Y2Se2Te (space group Immm) was studied in GAM (remark: doubtful), where its directionally averaged hole effective mass (harmonic mean) equals 0.599 m_e.
PbZn3S2Se2 (space group Pmm2) was studied in DFT (PBEsol), where its directionally averaged hole effective mass (harmonic mean) equals 0.328 m_e.
A sheet of In2Ga4Te3S3 (space group Cm) (2 layers) was studied in r2SCAN+D3(BJ), where its directionally averaged hole effective mass (harmonic mean) equals 0.284 m_e.
Within mBJ, KO (dipotassium peroxide) (space group Cmce) (remark: doubtful) is found to have a directionally averaged hole effective mass (harmonic mean) of 7.672 m_e.
Within DFT (PBEsol), Cs2CdAsH (space group P21/m) (remark: doubtful) is found to have a directionally averaged hole effective mass (harmonic mean) of 2.503 m_e.
Within rVV10, AlGa3S4I4 (space group Cm) is found to have a directionally averaged hole effective mass (harmonic mean) of 0.784 m_e.
CO2 (space group Pbcn) (at 1.5 GPa) was studied in r2SCAN+rVV10 (remark: doubtful), where its directionally averaged hole effective mass (harmonic mean) equals 2.407 m_e.
InGa2AlSb4 (space group Amm2) was studied in r2SCAN+D4, where its directionally averaged hole effective mass (harmonic mean) equals 0.077 m_e.
Cu4I3Cl (space group P-43m) (-1.5% biaxial strain in the (001) plane) was studied in optB88-vdW, where its directionally averaged hole effective mass (harmonic mean) equals 0.500 m_e.
NiPtO4 (space group P-3m1) (3 + 3 superlattice) was studied in rVV10 (remark: doubtful: the gap is so narrow that the bands may be inverted), where its directionally averaged hole effective mass (harmonic mean) equals 2.333 m_e.
Within r2SCAN+SOC, YSc2In3Te4S2 (space group C2) is found to have a directionally averaged hole effective mass (harmonic mean) of 0.359 m_e.
CdZn5SSe5 (space group P3m1) (-2.4% uniaxial strain along [11-20]) was studied in r2SCAN meta-GGA, where its directionally averaged hole effective mass (harmonic mean) equals 0.361 m_e, its strain energy per atom equals 3.278 meV per atom and its σ_uniaxial (tensile > 0) equals -1.829 GPa.
AgZn2InS4 (space group I-42m) was studied in AM05, where its directionally averaged hole effective mass (harmonic mean) equals 0.331 m_e.
Ga3PAsSb (space group Cm) was studied in HLE17, where its directionally averaged hole effective mass (harmonic mean) equals 0.090 m_e.
Within r2SCAN meta-GGA, B8P6SbAs (space group Amm2) is found to have a directionally averaged hole effective mass (harmonic mean) of 0.266 m_e.
ScBiSe3 (space group P21/m) was studied in DFT (PBEsol), where its directionally averaged hole effective mass (harmonic mean) equals 0.463 m_e, its Voigt–Reuss–Hill shear modulus equals 14.14 GPa, its E_VRH equals 36.34 GPa, its ν_H equals 0.285 and its longitudinal wave speed c_L in a polycrystal equals 2.797 km/s.
Within DFT (PBEsol), CsMgBeBr5 (space group P1) (remark: doubtful) is found to have a directionally averaged hole effective mass (harmonic mean) of 1.490 m_e.
NaLaTi2O6 (sodium lanthanum titanate) (space group P4/mmm) (+2% biaxial strain in the (100) plane, other dimensions held) was studied in r2SCAN meta-GGA (remark: doubtful), where its directionally averaged hole effective mass (harmonic mean) equals 1.242 m_e.
Within rev-vdW-DF2, Se3Te2 (space group Cc) (+1.2% biaxial strain in the (001) plane) is found to have a directionally averaged hole effective mass (harmonic mean) of 0.825 m_e, a strain energy per atom of 0.210 meV per atom and a mean in-plane stress (negative in compression) of 0.128 GPa.
LuSb2O4Cl (space group P4/mmm) was studied in DFT (PBEsol), where its directionally averaged hole effective mass (harmonic mean) equals 0.752 m_e, its Voigt–Reuss–Hill shear modulus equals 48.85 GPa, its E_VRH equals 123.7 GPa, its stiffness matrix element C11 equals 197.8 GPa and its stiffness matrix element C12 equals 113.6 GPa.
Within r2SCAN+D3(BJ)-ATM, LaLuSe3 (space group Pnma) is found to have a directionally averaged hole effective mass (harmonic mean) of 0.414 m_e.
MgSnF6 (magnesium hexafluorostannate) (space group P312) was studied in vdW-DF2 (remark: doubtful), where its directionally averaged hole effective mass (harmonic mean) equals 3.739 m_e.
Ag2LiSbTe4 (space group I-42m) was studied in r2SCAN meta-GGA (remark: doubtful: the gap is so narrow that the bands may be inverted), where its directionally averaged hole effective mass (harmonic mean) equals 0.158 m_e.
Within DFT (PBEsol), CsKNaUCl6 (space group F-43m) (remark: doubtful) is found to have a directionally averaged hole effective mass (harmonic mean) of 8.223 m_e.